[PBEsol] InGa₂Sb₃ [I-4m2]: volume = 30.5 Å³/atom